Calculated properties

## indium gallium aluminum antimonide (In$_{2}$GaAl$_{3}$Sb$_{6}$) (space group Pm), As incorporated on the Sb sublattice (site 4 of 6), substituted fraction x = 1/24
HSE06 results
theoretical maximum gap around the Fermi energy: 1.144 eV
theoretical gap between the highest occupied and lowest unoccupied levels: 1.144 eV

## manganese vanadium bromide (MnVBr$_{4}$) (space group P2/m)
r²SCAN+U+rVV10 results
hole DOS mass m$_{dh}$: 5.5 m_0
VB effective density of states at room temperature: 3.3e+20 cm⁻³
E(VB) − E(VB−1) in the spin channel of the valence-band maximum: 0.01 eV

## intermetallic Cu$_{5}$Al$_{4}$ (space group I4/mmm)
r2SCAN results
atomic volume: 12.9 Å3/atom

## Ba$_{3}$CoSb$_{2}$O$_{9}$ (space group P$\bar{3}$m1), at T = 300 K
r²SCAN+U results
wavenumber below which modes carry 50% of the heat in a polycrystal with 100 nm grains: 80 cm-1
wavenumber below which modes carry 90% of the heat in a polycrystal with 100 nm grains: 293 cm-1

## intermetallic Ti$_{6}$CoNi$_{2}$ (space group Amm2)
r2SCAN results
unscreened Drude plasma frequency ħω_p: 2.23 eV
minimum Drude plasma frequency over polarization directions: 2.02 eV
lowest volume plasmon energy E$_{p}$: 15.39 eV
solar absorptivity of the opaque material: 43 %
daylight transmittance of a 10 nm film: 19 %
bandwidth of hyperbolic dispersion: 0.00 eV

## magnesium palladium oxide (Mg$_{2}$PdO$_{4}$) (space group Imma)
r2SCAN results
theoretical energy gap: 1.06 eV

## strontium niobium fluoride (SrNbF$_{7}$) (space group P2$_{1}$/m)
r2SCAN results
hole eff. mass (b direction): 3.0 m_0
m$_{h}$* (29° from a): 9.2 m_0
hole effective mass at 29° from the normal to the ab plane: 12 m_0

## gallium chromium tantalum oxide (GaCrTaO$_{6}$) (space group P4$_{2}$nm)
r²SCAN+U results
conduction-band effective mass: 6.50 m_0